Simulation summary

We ran r²SCAN+rVV10 on RbAuP [Cmce] and found that its valence-band separation Ev1 − Ev2 is 0.00 eV.

We ran r2SCAN meta-GGA on Ba2Sb2O7 [Imma, orthorhombic] and found that its valence-band separation Ev1 − Ev2 is 0.15 eV.

When YInSe2 [R-3m] is calculated with r²SCAN+rVV10, the valence-band separation Ev1 − Ev2 is 1.61 eV.

When Rb2AsBr5 [I4mm] is calculated with r²SCAN+rVV10, the valence-band separation Ev1 − Ev2 is 0.48 eV.

When Cs4CdBi2 [R-3m, rhombohedral] is calculated with r²SCAN+rVV10, the valence-band separation Ev1 − Ev2 is 0.23 eV.

When K3PmY2S6 [C2/m, monoclinic] is calculated with r²SCAN+rVV10, the valence-band separation Ev1 − Ev2 is 0.00 eV.

We ran r2SCAN meta-GGA on BaGa2SiO6 [C2/c, monoclinic] and found that its valence-band separation Ev1 − Ev2 is 0.06 eV.

When NaLiTeSe3 [P21/m] is calculated with r²SCAN+rVV10, the valence-band separation Ev1 − Ev2 is 0.08 eV.

We ran r2SCAN meta-GGA on HgP2 [P4_32_12, tetragonal] and found that its valence-band separation Ev1 − Ev2 is 0.00 eV.

We ran r2SCAN meta-GGA on RaIn2O4 [P21/m] and found that its valence-band separation Ev1 − Ev2 is 0.00 eV.

We ran r2SCAN meta-GGA on yttrium scandate [R-3, rhombohedral] and found that its valence-band separation Ev1 − Ev2 is 0.01 eV.

We ran r²SCAN+rVV10 on RbScSnBr6 [P312, trigonal] and found that its valence-band separation Ev1 − Ev2 is 1.09 eV.

We ran r²SCAN+rVV10 on C12H16MgO8 [P2_1/c, monoclinic] and found that its valence-band separation Ev1 − Ev2 is 0.00 eV.

When RbScO2 [P63/mmc] is calculated with r2SCAN meta-GGA, the valence-band separation Ev1 − Ev2 is 0.00 eV.

We ran r2SCAN meta-GGA on Sc3O2F5 [Pnma, orthorhombic] and found that its valence-band separation Ev1 − Ev2 is 0.00 eV.

When MgZnTe2 [Pmc2_1, orthorhombic] is calculated with r²SCAN+rVV10, the valence-band separation Ev1 − Ev2 is 0.00 eV.

When Na3La9O3(BO3)8 [P-62m, hexagonal] is calculated with r2SCAN meta-GGA, the valence-band separation Ev1 − Ev2 is 0.42 eV.

When Rb3Mg2CdF9 [P-3m1, trigonal] is calculated with r2SCAN meta-GGA, the valence-band separation Ev1 − Ev2 is 0.00 eV.

When C7H11N3O2S [P-1, triclinic] is calculated with r²SCAN+rVV10, the valence-band separation Ev1 − Ev2 is 0.01 eV.

We ran r2SCAN meta-GGA on KCoC4O4 [C2/c] and found that its valence-band separation Ev1 − Ev2 is 0.00 eV.

When RbCuZnS2 [Cmme, orthorhombic] is calculated with r2SCAN meta-GGA, the valence-band separation Ev1 − Ev2 is 0.28 eV.

We ran r2SCAN meta-GGA on CsKPbO3 [Cmcm, orthorhombic] and found that its valence-band separation Ev1 − Ev2 is 0.01 eV.

When C3H2Cl3N3 [P2_1/c, monoclinic] is calculated with r²SCAN+rVV10, the valence-band separation Ev1 − Ev2 is 0.00 eV.

We ran r²SCAN+rVV10 on PmSI [R-3m, rhombohedral] and found that its valence-band separation Ev1 − Ev2 is 0.53 eV.